{"formula": "Rb2NiCrS4", "sg": "Fddd", "xc": "r2SCAN meta-GGA", "mean spins within spheres (Ni) [μB]": 0.31, "mean spins within spheres (Cr) [μB]": 0.39}
{"formula": "V6FeGe", "sg": "Pm-3, cubic", "xc": "r2SCAN meta-GGA", "mean spins within spheres (Fe) [μB]": 1.79}
{"formula": "La6FeTe2", "sg": "P-62m, hexagonal", "xc": "r2SCAN meta-GGA", "mean spins within spheres (Fe) [μB]": 2.54}
{"formula": "FeMoTe2", "sg": "P3m1, trigonal", "xc": "r2SCAN meta-GGA", "remark": "With all its spins parallel, the crystal lies 33 meV per spin above this order in r2SCAN+rVV10, which is far less than in the model. So its spins don't follow the model, and none of these values can be relied on", "mean spins within spheres (Fe) [μB]": 1.40}